Simulation summary

With r²SCAN+U, we obtain for ZnV2O4 (I4_1/a, no. 88) a mass-specific heat capacity at 300 K of 0.572 J/g·K.
Calculations on Ba2ZnGe2OS6 (P-42_1m, no. 113) with r2SCAN yield a mass-specific heat capacity at 300 K of 0.389 J/g·K.
Calculations on VS (P63/mmc) with r2SCAN yield a mass-specific heat capacity at 300 K of 0.539 J/g·K.
With r2SCAN, we obtain for HfGeO4 (I4_1/a, no. 88) a mass-specific heat capacity at 300 K of 0.342 J/g·K.
With r2SCAN, we obtain for MgZn3Se4 (P-43m, no. 215) a mass-specific heat capacity at 300 K of 0.352 J/g·K.